First-principles data

La8AgGa15O36 in P2 by r2SCANh -> bandgap calculated with spin–orbit coupling (SOC) 2.15 eV, density ρ 5.98 g cm⁻³, signed distance to the hull of all other phases (positive above) 87 meV atom⁻¹
NdIr4B4 in P42/n, no. 86 by DFT-r2SCAN -> elastic shear modulus 86.9 GPa, elastic modulus 233 GPa, transverse contraction ratio 0.34, density ρ 13.6 g cm⁻³, incompressibility K 245 GPa, universal anisotropy 0.31